Formula, Symmetry, Theory, Result
trigonal CsSnPBr6, P312, vdW-DF-cx, cell volume V 355.0 Å³; number of atoms in the cell 9
γ-MoC, P-6m2, PET-OMat-S (machine-learned potential), cell volume V (2 atoms) 20.79 Å³; volume per atom 10.40 Å³